HfAl4C4 (hafnium aluminum carbide) (P-3m1), Hf 4f XPS peak, reference: hafnium, in space group 194 by r2SCAN → binding energy from the Fermi level 14.46 eV, binding energy shift 0.26 eV, initial state part of the shift -0.33 eV, screening part of the shift 0.59 eV
hexagonal Ti5Si3, Si 2p XPS peak, reference: silicon, in space group 227 by r2SCAN → binding energy from the Fermi level 98.07 eV, binding energy shift -0.72 eV, initial state part of the shift -0.45 eV, screening part of the shift -0.27 eV
gamma TiAl, Al 2p XPS peak, reference: aluminium, in space group 225 by r2SCAN → binding energy from the Fermi level 71.69 eV, binding energy shift -1.01 eV, initial state part of the shift -1.22 eV, screening part of the shift 0.21 eV
Cr3PdN (chromium palladium nitride) (P-4m2), Pd 3d XPS peak, reference: palladium, in space group 225 by r2SCAN → binding energy from the Fermi level 336.15 eV, binding energy shift 1.07 eV, initial state part of the shift 0.48 eV, screening part of the shift 0.59 eV
CuAl2-type FeSn2, Fe 2p XPS peak, reference: LaFePO, in space group 129 by r2SCAN → binding energy from the Fermi level 707.26 eV, binding energy shift 0.46 eV, initial state part of the shift 0.40 eV, screening part of the shift 0.06 eV
Zr2Si (zirconium silicide) (I4/mcm), Si 2p3/2 XPS peak by HSE06 → binding energy from the Fermi level 98.30 eV
Mo2CoB2 (Immm), Co 2p core level, reference: CoTe2, in space group 164 by r2SCAN → binding energy from the Fermi level 778.42 eV, binding energy shift 0.36 eV, initial state part of the shift 0.58 eV, screening part of the shift -0.22 eV
Pd2Si (P-62m), Si 2p core level, reference: silicon, in space group 227 by r2SCAN → binding energy from the Fermi level 99.57 eV, binding energy shift 0.78 eV, initial state part of the shift 1.13 eV, screening part of the shift -0.35 eV